Crystal; Space group; Theory; Result
RbAgTe; P63/mmc; DFT (r2SCAN); "cell volume V 207.3 Å³; number of atoms in the cell 6; volume per atom 34.54 Å³"
InAuPt; Imma, orthorhombic; DFT (r2SCAN); "cell volume V 252.1 Å³; number of atoms in the cell 12"
InAgS2; Amm2, orthorhombic; SevenNet-l3i5 (machine-learned potential); "cell volume V 817.4 Å³; number of formula units Z 8"
ordered K2Cd0.5Zn0.5S2; I-4, tetragonal; r2SCAN+rVV10; cell volume V (20 atoms) 516.0 Å³
CuBa2TeO6; C2/m, monoclinic; r2SCAN+rVV10; "cell volume V 558.8 Å³; number of atoms in the cell 40"
BaCaO2; P4/mmm; rigid-ion Morse (force field); cell volume V (4 atoms) 69.88 Å³
AgScSb2; P4/nmm, tetragonal; DFT (r2SCAN); "cell volume V 182.6 Å³; number of atoms in the cell 8"
Si2CGe; R3m, rhombohedral; DFT (PBE); cell volume V (hexagonal axes, 12 atoms) 184.9 Å³
Mn2Pt; I41/amd; DFT (r2SCAN); "cell volume V 351.1 Å³; number of atoms in the cell 24; volume per atom 14.63 Å³"
ordered Hf0.8Zr0.2Ag; P4/mmm, tetragonal; optB88-vdW; "cell volume V 197.0 Å³; number of atoms in the cell 10"
Al8SiCN4S2; Amm2, orthorhombic; PET-OMat-S (machine-learned potential); "cell volume V 449.9 Å³; number of formula units Z 2; volume per atom 14.06 Å³"
CuNiZrSi2; I-4m2, tetragonal; SevenNet-l3i5 (machine-learned potential); "cell volume V 141.6 Å³; number of formula units Z 2; volume per atom 14.16 Å³"